Simulation summary

crystal & space group & functional & remark & B/G ratio & longitudinal sound velocity [km s⁻¹] & sound velocity vT (shear mode) [km s⁻¹] & average acoustic velocity [km s⁻¹] & Debye characteristic temperature [K] & minimum lattice thermal conductivity κ_min [W m-1 K-1] & expt. \\
\hline
TlK2Rb3F6 & C2/m & r2SCAN & - & 2.22 & 3.52 & 1.87 & 2.08 & 225 & 0.53 & - \\
Ga6Fe6Lu & Immm & r2SCAN & metallic, and in good metals electrons carry most of the heat & 1.80 & 5.19 & 2.93 & 3.26 & 402 & 1.1 & - \\
Al2SiO4F2 & Pnma & r2SCAN & - & 1.42 & 9.47 & 5.71 & 6.31 & 886 & 2.6 & longitudinal speed of sound = 9.55 km/s (topaz), transverse speed of sound = 5.3 km/s (topaz) \\
FeNb2 & I4/mcm & r2SCAN & metallic, and in good metals electrons carry most of the heat & 3.30 & 5.46 & 2.54 & 2.86 & 338 & 0.93 & - \\
Pt3PdCa2Ge4 & P-4m2 & r2SCAN & metallic, and in good metals electrons carry most of the heat & 4.34 & 4.02 & 1.69 & 1.91 & 214 & 0.58 & - \\
Sc4CuN3 & P6_3/mmc & r2SCAN & metallic, and in good metals electrons carry most of the heat & 1.62 & 7.72 & 4.49 & 4.98 & 630 & 1.7 & - \\
AlFe4Hf3 & P4/mmm & r2SCAN & metallic, and in good metals electrons carry most of the heat & 1.95 & 4.85 & 2.67 & 2.98 & 360 & 0.93 & - \\
MnYO4 & I4_1/amd & r²SCAN+U & - & 2.66 & 6.80 & 3.40 & 3.82 & 483 & 1.4 & - \\
Al4NiY2Si2 & I4/mmm & r2SCAN & metallic, and in good metals electrons carry most of the heat & 1.41 & 6.91 & 4.17 & 4.61 & 525 & 1.2 & - \\
MgMnRu4Ga2 & P4/mmm & r2SCAN & metallic, and in good metals electrons carry most of the heat & 1.89 & 5.93 & 3.30 & 3.68 & 459 & 1.2 & - \\
RhNb8 & I4/mmm & r2SCAN & metallic, and in good metals electrons carry most of the heat & 3.48 & 5.44 & 2.48 & 2.80 & 321 & 0.86 & - \\
VAl2Cl8 & C2/c & r²SCAN+U+rVV10 & - & 1.69 & 3.10 & 1.79 & 1.98 & 202 & 0.43 & - \\